{"formula": "pyrite-type palladium diselenide", "xc": "DFT-PBEsol", "volume of the unit cell (Z = 4) [Å³]": 232.9, "volume per atom [Å³]": 19.41}
{"formula": "TaW2Ti", "sg": "Imm2", "xc": "DFT-r2SCAN", "volume of the conventional unit cell [Å³]": 131.8, "number of formula units Z": 2}
{"formula": "tetragonal BaMnRhAs2", "sg": "I-4m2", "xc": "DFT-PBEsol", "unit-cell volume [Å³]": 203.7, "number of atoms in the cell": 10, "volume per atom [Å³]": 20.37}
{"formula": "GaBSb2", "sg": "P3m1", "xc": "DFT-PBEsol", "cell volume V (Z = 2) [Å³]": 182.0}